Crystal & Space group & Method & Remark & Result \\
\hline
AlGaNb6 & Pm-3 & DFT (PBEsol) & - & volume of the unit cell (8 atoms) 134.8 Å³ \\
WReS3Se & P3m1 & r2SCAN+rVV10 & - & volume of the unit cell 110.6 Å³; number of atoms in the cell 6 \\
V2Na7F11 & C2/m & r2SCAN+U & - & volume of the unit cell (40 atoms) 532.4 Å³ \\
Cd4STe3 & Pm & PET-OMAD-S (machine-learned potential) & - & volume of the unit cell (8 atoms) 253.1 Å³; volume per atom 31.64 Å³ \\
Ge3Ga2Te6 & R3m & rev-vdW-DF2 & - & volume of the unit cell (hexagonal axes, 33 atoms) 899.3 Å³; volume per atom 27.25 Å³ \\
Ru2Co2GeSi3 & Pm & DFT (PBEsol) & - & volume of the unit cell 101.3 Å³; number of formula units Z 1 \\
lutetium niobate & I4_1/amd & r2SCAN meta-GGA & - & volume of the unit cell (24 atoms) 338.1 Å³; volume per atom 14.09 Å³ \\
Zr6CO2 & P-31m & r2SCAN+rVV10 & - & volume of the unit cell (Z = 1) 145.2 Å³; volume per atom 16.13 Å³ \\
Ge2HgS2Te & P-3m1 & AM05 & - & volume of the unit cell 131.2 Å³; number of formula units Z 1; volume per atom 21.86 Å³ \\
Ag2K2Rb2AsP & P1 & MACE-MPA-0 (machine-learned potential) & - & volume of the unit cell (8 atoms) 248.9 Å³; volume per atom 31.12 Å³ \\
Zn2NiCu & P4/mmm & PET-OMat-S (machine-learned potential) & - & volume of the unit cell 49.78 Å³; number of atoms in the cell 4 \\
Rb3SeO4F & I4/mcm & r2SCAN meta-GGA & - & volume of the unit cell (36 atoms) 691.7 Å³ \\
Al5P2As2Sb & R3m & GFN1-xTB (tight binding) & - & volume of the unit cell (hexagonal axes) 664.4 Å³; number of atoms in the cell 30 \\
MgBaO2 & P3_121 & r2SCAN meta-GGA & - & volume of the unit cell 203.6 Å³; number of atoms in the cell 12 \\
SiNb3C2N2 & P-6m2 & MACE-MPA-0 (machine-learned potential) & - & volume of the unit cell 88.27 Å³; number of atoms in the cell 8 \\
Bi5SbSe3Te3 & P3m1 & r2SCAN+rVV10 & - & volume of the unit cell (Z = 1) 384.0 Å³ \\
SnCs2Cl4 & I4/mmm & r2SCAN+rVV10 & - & volume of the unit cell 518.1 Å³; number of formula units Z 2 \\
Ga5P3As2 & C2 & PET-OMat-S (machine-learned potential) & - & volume of the unit cell 439.3 Å³; number of formula units Z 2 \\
Zr2PdNi3Al2 & P3m1 & PET-OMat-S (machine-learned potential) & - & volume of the unit cell (Z = 1) 122.9 Å³; volume per atom 15.36 Å³ \\
InBAl4N6 & P3m1 & PET-MAD-S 1.6 (machine-learned potential) & - & volume of the unit cell (Z = 1) 126.2 Å³; volume per atom 10.52 Å³ \\
Pb2Sr2Ge2Sb3As & Cm & MACE-MPA-0 (machine-learned potential) & - & volume of the unit cell (20 atoms) 629.9 Å³ \\
B20 NiSi & P213 & PET-OMAD-S (machine-learned potential) & - & volume of the unit cell (8 atoms) 89.33 Å³; volume per atom 11.17 Å³ \\
WCu5 & P6322 & DFT (PBE) & - & volume of the unit cell 152.1 Å³; number of formula units Z 2 \\
Bi4Au3AgO8 & R-3m & DFT (PBEsol) & - & volume of the unit cell (hexagonal axes) 873.5 Å³; number of atoms in the cell 48 \\
ZnMnTe2 & R3m & MACE-MPA-0 (machine-learned potential) & not the ground state & volume of the unit cell (hexagonal axes, 12 atoms) 376.8 Å³ \\
Sc5As4Se & I4/m & r2SCAN meta-GGA & - & volume of the unit cell 409.4 Å³; number of atoms in the cell 20 \\
Ga3SrTe4 & P-6m2 & r2SCAN+rVV10 & - & volume of the unit cell 545.8 Å³; number of formula units Z 2 \\
MgBiCsI6 & P312 & r2SCAN+rVV10 & - & volume of the unit cell (9 atoms) 435.7 Å³ \\
Mg2CaBaSi2 & P-3m1 & r2SCAN meta-GGA & - & volume of the unit cell (6 atoms) 156.6 Å³ \\
RuIr3Te8 & P-3m1 & r2SCAN meta-GGA & - & volume of the unit cell 300.2 Å³; number of atoms in the cell 12 \\
Ge4MoReN8 & Pmma & r2SCAN meta-GGA & - & volume of the unit cell 321.4 Å³; number of formula units Z 2 \\
AlAgSiTeSe3 & P1 & r2SCAN meta-GGA & - & volume of the unit cell 185.0 Å³; number of formula units Z 1 \\